First-principles data

r²SCAN+rVV10 predicts that Pm-3m ZrRh3(110) on P21/c Sr2B2O5(001) (remark: this method failed a lab check: work of separation) has a work of separation of 1.67 J/m^2.